Simulation summary

Within PBE+D3(BJ), HfOS in P4̄m2 is found to have a volume of the conventional unit cell (Z = 2) of 115.2 Å³.